Q: What does r2SCAN give for rhombohedral V2Fe3Ge2 (No. 160)?
A: The average on-site force constant of V is 200 N/m, the average on-site force constant of Fe is 243 N/m and the average on-site force constant of Ge is 213 N/m.

Task: estimate the r2SCAN result for monoclinic BiAsO3 (No. 14).
Answer: average on-site force constant of Bi 182 N/m, average on-site force constant of As 428 N/m and average on-site force constant of O 189 N/m

Q: What does r2SCAN give for LiBeAs (P4/nmm)?
A: The average on-site force constant of Li is 30 N/m, the average on-site force constant of Be is 94 N/m and the average on-site force constant of As is 140 N/m.

Q: What does r2SCAN+rVV10 give for monoclinic Sr2AuP (No. 11)?
A: The average on-site force constant of Sr is 72 N/m, the average on-site force constant of Au is 52 N/m and the average on-site force constant of P is 62 N/m.

Q: What does r2SCAN give for trigonal LaHfSbO6 (No. 149)?
A: The average on-site force constant of La is 143 N/m, the average on-site force constant of Hf is 382 N/m, the average on-site force constant of Sb is 590 N/m and the average on-site force constant of O is 204 N/m.

Task: estimate the r2SCAN result for triclinic Na4TiO4 (No. 2).
Answer: average on-site force constant of Na 63 N/m, average on-site force constant of Ti 594 N/m and average on-site force constant of O 185 N/m

Q: What does r2SCAN give for monoclinic Mg2MnSc2S6 (No. 12)?
A: The average on-site force constant of Mg is 71 N/m, the average on-site force constant of Mn is 66 N/m, the average on-site force constant of Sc is 133 N/m and the average on-site force constant of S is 113 N/m.

Q: What does r2SCAN give for cubic NaCaIrH6 (No. 216)?
A: The average on-site force constant of Na is 43 N/m, the average on-site force constant of Ca is 87 N/m, the average on-site force constant of Ir is 560 N/m and the average on-site force constant of H is 98 N/m.

Q: What does r2SCAN+U give for suzukiite (BaVSi2O7)?
A: The average on-site force constant of Ba is 112 N/m, the average on-site force constant of V is 566 N/m, the average on-site force constant of Si is 752 N/m and the average on-site force constant of O is 323 N/m.

Q: What does r2SCAN+rVV10 give for rhombohedral Eu3As2S8 (No. 167)?
A: The average on-site force constant of Eu is 72 N/m, the average on-site force constant of As is 301 N/m and the average on-site force constant of S is 107 N/m.

Q: What does r2SCAN give for Y2ScN3 (P-3m1)?
A: The average on-site force constant of Y is 231 N/m, the average on-site force constant of Sc is 176 N/m and the average on-site force constant of N is 156 N/m.

Task: estimate the r2SCAN+rVV10 result for Rb3I2Cl (P-3m1).
Answer: average on-site force constant of Rb 28 N/m, average on-site force constant of I 28 N/m and average on-site force constant of Cl 25 N/m